RuAg2O2F4 (space group C2/m) / SevenNet-0 (machine-learned potential) / unit-cell volume (Z = 2) 313.4 Å³
NaHgSe (space group C2/m) / HSE06 hybrid DFT (remark: doubtful: it relaxed to a cell whose proportions differ from the given one's by over 8%) / unit cell volume (Z = 4) 368.2 Å³
LaYO3 (space group P3m1) / optB88-vdW / volume of the conventional unit cell 75.98 Å³ / number of formula units Z 1 / volume per atom 15.20 Å³
Nb2InC (space group P-3m1) / r2SCAN meta-GGA / unit cell volume 129.3 Å³ / number of atoms in the cell 8
AgGa (space group Pm-3m) / DFT (PBEsol) / unit cell volume 33.78 Å³ / number of formula units Z 1 / volume per atom 16.89 Å³
EuH2 (space group Fm-3m) / r2SCAN meta-GGA / cell volume 174.4 Å³ / number of atoms in the cell 12
rock-salt GaSb / PET-OMAD-S (machine-learned potential) / unit cell volume (8 atoms) 185.1 Å³
IrGaAl2 (space group Cmcm) / DFT-LDA / unit cell volume 238.6 Å³ / number of formula units Z 4 / volume per atom 14.91 Å³
Mn4FeCo3 (space group Immm) / r2SCAN meta-GGA / unit cell volume 193.4 Å³ / number of formula units Z 2 / volume per atom 12.09 Å³
Ta2Al (space group P6_3/mmc) / r2SCAN meta-GGA / volume of the unit cell 102.1 Å³ / number of formula units Z 2
Nb3Ru (space group Pm-3n) / r2SCAN meta-GGA / unit-cell volume 135.9 Å³ / number of formula units Z 2
Nd2Co3Al9 (space group Cmcm) / DFT (PBEsol) / cell volume (Z = 4) 892.1 Å³